DFT results

| formula | space group | method | E(VB) − E(VB−1) [eV] |
|---|---|---|---|
| C<sub>2</sub>H<sub>6</sub>ONCl | P2<sub>1</sub>/m | r²SCAN+rVV10 | 0.16 |
| Ag<sub>6</sub>Br<sub>5</sub>Cl | P3m1 | r²SCAN+rVV10 | 0.00 |
| LiBaIrF<sub>6</sub> | P312 | r2SCAN | 0.00 |
| C22H18O8Zn | C2 | r²SCAN+rVV10 | 0.01 |
| NaCaBe2(BO3)2F | Cc | r2SCAN | 0.03 |
| TlAc(SeO<sub>4</sub>)<sub>2</sub> | C2/m | r2SCAN | 0.22 |
| Pb2HgO2Br2 | C2/m | r²SCAN+rVV10 | 0.66 |
| C<sub>18</sub>H<sub>14</sub>F<sub>4</sub>I<sub>2</sub>N<sub>2</sub>S<sub>2</sub> | P-1 | r²SCAN+rVV10 | 0.11 |
| Li<sub>2</sub>Be<sub>2</sub>O<sub>3</sub> | C2/c | r2SCAN | 0.08 |